Crystal; Space group; Method; Volume [Å³ per atom]
GaAl3N4; Pm; r²SCAN; 11
Mg3Zn5Ga6; Pmmn; r²SCAN; 17